triclinic Lu2O5Zr in P-1 was studied in derived from HSE06, and from the study of doping limits (r²SCAN, against HSE06's band edges), where its doping-limit window width equals 2.34 eV. Within derived from HSE06, and from the study of doping limits (r²SCAN, against HSE06's band edges), smithsonite (ZnCO3) in R-3c is found to have a doping-limit window width of 3.34 eV.